DFT results

rVV10 gives YVS4 (space group P-1) (2 GPa) a wavenumber of the lowest-lying optical phonon at the Brillouin zone centre (negative if imaginary) of 80.81 cm-1.
rVV10 gives orthorhombic CuGeO3 (space group Pmma) (+1% biaxial strain in the (001) plane, other dimensions held) (remark: not the ground state) a wavenumber of the lowest-lying optical phonon at the Brillouin zone centre (negative if imaginary) of 51.11 cm-1.